First-principles data

1. HgIn4As4Se (No. 160), Li dopant on a Hg site, in the growth that favours it most: r2SCAN+rVV10 with HSE06 band edges formation energy with Fermi level at valence band top (charge 0) 1.09 eV, formation energy with Fermi level at valence band top (charge -1) 1.12 eV
2. FeIrCl6 (No. 163): HSE06 theoretical least direct gap 2.03 eV, theoretical band gap with spin-orbit coupling 1.81 eV
3. K2VCl3F (No. 71): r2SCAN+D3(BJ)-ATM (remark: not the ground state) energy of formation -2.33 eV/atom
4. Cu3Ni3Sn2 (No. 69), -1.5% biaxial strain in the (100) plane: r2SCAN lowest optical phonon at the zone centre (negative if imaginary) 72.26 cm⁻¹
5. KLaCdF6 (No. 174): r2SCAN (remark: doubtful) hole mass (harmonic mean over directions) 7.465 m_e
6. Ti3NbV2(PO4)6 (R3): r2SCAN+U hole mass (along c) 46 m_e
7. Ca3Ga2N4 (No. 15), Ga vacancy: r2SCAN with HSE06 band edges (remark: further charges may be stable) zero phonon line (electron capture at charge -2) 2.10 eV, relaxation energy (electron capture at charge -2) 0.65 eV, mean phonon energy (electron capture at charge -2) 47 meV, lower bound on the Huang Rhys factor (electron capture at charge -2) 13.7, classical barrier to nonradiative capture (electron capture at charge -2) 0.82 eV, emission peak if radiative (electron capture at charge -2) 1.46 eV
8. Y5Rh4Ga (No. 123): r2SCAN mean Bader charge (Y) 1.60 e, mean Bader charge (Rh) -1.67 e, mean Bader charge (Ga) -1.30 e
9. P21 Te2O5(001) covered by Fm-3m Pt(111): r2SCAN+rVV10 with HSE06 band edges (remark: this method failed a lab check: a barrier's change between two metals on one substrate) electron barrier 1.06 eV, hole barrier 2.28 eV
10. Pm-3n Mo3Ge(100) on top of Pm-3m Sr3SnO(100): r2SCAN+rVV10 work of separation 2.50 J/m², shortest distance across 2.93 Å, contact potential 0.593 eV
11. Ce2OCl3 (No. 12): r2SCAN+U electron density of states mass 37 m_e, effective density of conduction states at 300 K 5.7e+21 per cm³, distance to the next conduction band of its spin 0.01 eV, hole mass 24 m_e, hole density of states mass 15 m_e, effective density of valence states at 300 K 1.4e+21 per cm³
12. CaLaCuSe3 (Cmcm): r2SCAN+rVV10 electron mass (along a) 0.44 m_e, electron mass (along c) 1.2 m_e, electron mass (along b) 1.6 m_e